| compound | space group | functional | result |
|---|---|---|---|
| monoclinic Ra₃In₂Bi₄ | C2/m | r2SCAN+rVV10 | volume 40.6 Å³/atom |
| triclinic AgCuCdSnSe₃S | P1 | hybrid DFT (HSE06) | calculated band gap 0.85 eV |